Simulation summary

compound; symmetry; theory; result
TlLiPo; P63mc; r2SCAN+rVV10; unit cell volume (6 atoms) 175.3 Å³
ZnPt6Fe; P4/mmm; SevenNet-l3i5 (machine-learned potential); unit cell volume (Z = 1) 119.4 Å³
Ta4ReWMn2; Pmm2; MACE-MPA-0 (machine-learned potential); "unit cell volume (8 atoms) 125.8 Å³; volume per atom 15.72 Å³"
AlCr3ZnMnSe8; R3m; GGA-PBEsol; "unit cell volume (hexagonal axes, Z = 3) 863.9 Å³; volume per atom 20.57 Å³"